{"formula": "C8H4F3NO3", "sg": "Pnma", "xc": "r2SCAN+rVV10", "unit-cell volume (76 atoms) [Å³]": 787.4}
{"formula": "Li2 Sb1 Tl1", "sg": "Fm-3m", "xc": "HSE06", "unit-cell volume (Z = 4) [Å³]": 349.9}
{"formula": "Ac2 Mn1 O6 Pd1", "sg": "Fm-3m", "xc": "HSE06", "unit-cell volume (40 atoms) [Å³]": 509.6}
{"formula": "Ge1 Hf1 O8 Ti2", "sg": "Pmmm", "xc": "r2SCAN", "unit-cell volume (Z = 1) [Å³]": 128.9, "volume per atom [Å³]": 10.74}
{"formula": "ordered HgTe0.25Se0.75", "sg": "P-43m", "xc": "PBEsol", "unit-cell volume [Å³]": 243.0, "number of atoms in the cell": 8}
{"formula": "Sr2YScAu4Zn4", "sg": "C2/m", "xc": "r2SCAN", "unit-cell volume (Z = 2) [Å³]": 533.1}
{"formula": "H1 Se2 V1", "sg": "R3m", "xc": "r2SCAN+D3(BJ)", "unit-cell volume (hexagonal axes) [Å³]": 178.8, "number of formula units Z": 3, "volume per atom [Å³]": 14.90}
{"formula": "Ag1 Al1 Cu1 Ni1", "sg": "P4mm", "xc": "PET-OMat-S (machine-learned potential)", "unit-cell volume (Z = 1) [Å³]": 54.06}
{"formula": "C1 Nb1 Sn1 Ta1", "sg": "R-3m", "xc": "r2SCAN", "unit-cell volume (hexagonal axes, 24 atoms) [Å³]": 382.6}
{"formula": "TaNi5", "sg": "P2/m", "xc": "SOGGA", "unit-cell volume (6 atoms) [Å³]": 67.85}
{"formula": "Cr4 Ta1 Ti1", "sg": "F-43m", "xc": "LDA", "unit-cell volume [Å³]": 309.3, "number of atoms in the cell": 24}
{"formula": "Cu1 Ga1 O6 Sn2", "sg": "R3", "xc": "PBE", "unit-cell volume (hexagonal axes, Z = 3) [Å³]": 355.9}
{"formula": "Br4 H1 Ir1", "sg": "C2/c", "xc": "r2SCAN+rVV10", "unit-cell volume [Å³]": 655.4, "number of atoms in the cell": 24}
{"formula": "Nb4CoRh3", "sg": "Fmm2", "xc": "PBEsol", "unit-cell volume [Å³]": 480.7, "number of atoms in the cell": 32}
{"formula": "Au2 Ga1 Mg1", "sg": "Fm-3m", "xc": "PBEsol", "unit-cell volume [Å³]": 269.2, "number of atoms in the cell": 16}
{"formula": "ordered Cd0.4Hg0.6Te", "sg": "R3m", "xc": "MS-B86bl", "unit-cell volume (hexagonal axes) [Å³]": 1064, "number of atoms in the cell": 30}